r²SCAN predicts that rhombohedral NiCo3Hf4 (R-3m, rhombohedral) has a local magnetic moment on Ni of -0.51 μ_B. r2SCAN+rVV10 gives LiCeSb2 (P4/nmm) a local magnetic moment on Ce of 0.85 μ_B. r2SCAN+U predicts that SrFeNpO5 (C2/c) has a local magnetic moment on Fe of 3.29 μ_B and a local magnetic moment on Np of 1.10 μ_B. r²SCAN predicts that Li4Ce3AgSe8 (R-3m) has a local magnetic moment on Ce of 0.49 μ_B. r2SCAN+U gives trigonal ULiNaCl6 (P-31c, trigonal) a local magnetic moment on U of 1.89 μ_B. r²SCAN predicts that cubic AgSc3N (Pm-3m, cubic) has a local magnetic moment on Sc of 0.14 μ_B, a local magnetic moment on Ag of 0.08 μ_B and a local magnetic moment on N of -0.04 μ_B. r²SCAN gives tetragonal GaRhNiNb (I-4m2, tetragonal) a local magnetic moment on Nb of 0.19 μ_B, a local magnetic moment on Ni of 0.61 μ_B and a local magnetic moment on Rh of 0.18 μ_B. r2SCAN+U+rVV10 gives monoclinic MnNa3Br6 (C2/c, monoclinic) a local magnetic moment on Mn of 4.05 μ_B. r2SCAN+rVV10 predicts that trigonal Ni(BrO4)2·6H2O (P-3, trigonal) has a local magnetic moment on Ni of 1.70 μ_B. r2SCAN+U gives monoclinic V4TiMnO12 (C2, monoclinic) a local magnetic moment on Mn of 4.16 μ_B and a local magnetic moment on Ti of 0.04 μ_B. r2SCAN+U+rVV10 gives rhombohedral CrHgCl3 (R-3, rhombohedral) a local magnetic moment on Cr of 2.77 μ_B. r²SCAN gives tetragonal Pt2NiV (P4/mmm, tetragonal) a local magnetic moment on V of 1.58 μ_B, a local magnetic moment on Ni of -0.38 μ_B and a local magnetic moment on Pt of -0.11 μ_B. r²SCAN predicts that monoclinic Mg2Ag2AsO6 (C2/m, monoclinic) has a local magnetic moment on Ag of 0.17 μ_B. r²SCAN predicts that hexagonal AuV4GeN2 (P-6m2, hexagonal) has a local magnetic moment on Au of 0.09 μ_B and a local magnetic moment on Ge of 0.05 μ_B. r²SCAN gives monoclinic CoHC5O4 (C2/m, monoclinic) a local magnetic moment on Co of 2.55 μ_B. r2SCAN+rVV10 predicts that orthorhombic NpCeKS4 (Imma, orthorhombic) has a local magnetic moment on Ce of 0.88 μ_B and a local magnetic moment on Np of 3.04 μ_B. r²SCAN gives UMn4Al8 (I4/mmm) a local magnetic moment on U of -2.45 μ_B and a local magnetic moment on Mn of 2.86 μ_B. r²SCAN gives Np(SeO3)2 (P21/c) a local magnetic moment on Np of 2.62 μ_B. r2SCAN+U predicts that trigonal VCu2K3Cl9 (P-3m1, trigonal) has a local magnetic moment on Cu of 0.33 μ_B and a local magnetic moment on V of 1.79 μ_B. r²SCAN gives tetragonal TiYAs (P4/nmm, tetragonal) a local magnetic moment on Y of 0.17 μ_B and a local magnetic moment on Ti of 0.11 μ_B. r2SCAN+rVV10 gives triclinic PuTlH2Cl8 (P-1, triclinic) a local magnetic moment on Pu of 3.16 μ_B. r²SCAN predicts that monoclinic Ga2RuSc8 (C2/m, monoclinic) has a local magnetic moment on Ru of -0.04 μ_B and a local magnetic moment on Ga of -0.07 μ_B. r²SCAN predicts that cubic Zn2Ag2F7 (Fd-3m, cubic) has a local magnetic moment on Ag of 0.33 μ_B. r²SCAN gives tetragonal Bi2Ni7MnAs2 (I4/mmm, tetragonal) a local magnetic moment on Mn of 3.64 μ_B and a local magnetic moment on As of -0.03 μ_B. r²SCAN predicts that hexagonal VTaGe (P-62m, hexagonal) has a local magnetic moment on Ta of -0.17 μ_B and a local magnetic moment on V of 1.28 μ_B. r2SCAN+U predicts that MgCrVO4 (Imma) has a local magnetic moment on Cr of 2.44 μ_B and a local magnetic moment on V of -1.52 μ_B. r2SCAN+rVV10 predicts that CsUTiSe5 (Pmma) has a local magnetic moment on U of 1.95 μ_B and a local magnetic moment on Ti of 0.15 μ_B. r2SCAN+rVV10 predicts that triclinic NpCrCsS4 (P-1, triclinic) has a local magnetic moment on Cr of 2.03 μ_B and a local magnetic moment on Np of 3.52 μ_B. r²SCAN gives rhombohedral Pt2PdNi (R-3m, rhombohedral) a local magnetic moment on Ni of 1.13 μ_B, a local magnetic moment on Pd of 0.32 μ_B and a local magnetic moment on Pt of 0.28 μ_B. r²SCAN gives rhombohedral PtLa2Sr (R-3m, rhombohedral) a local magnetic moment on Sr of 0.16 μ_B. r2SCAN+rVV10 gives monoclinic URa4N4 (C2/m, monoclinic) a local magnetic moment on U of 0.03 μ_B. r²SCAN predicts that monoclinic Pd2Eu5 (C2/c, monoclinic) has a local magnetic moment on Pd of -0.06 μ_B.